Simulation summary

| formula | space group | functional | perceptual lightness L* | a* coordinate in CIELAB color space | color parameter b* | CIELAB chroma |
|---|---|---|---|---|---|---|
| V4MoSn | No. 123 | r2SCAN | 81 | 1 | 3 | 3 |
| Ca2Mg3Ag4 | No. 64 | r2SCAN | 93 | 0.00 | 3 | 3 |
| fluorite-type AuIn2 | - | r2SCAN | 88 | -5 | -6 | 8 |
| Mg2Zn | No. 189 | r2SCAN | 94 | 0.00 | 0.00 | 0.00 |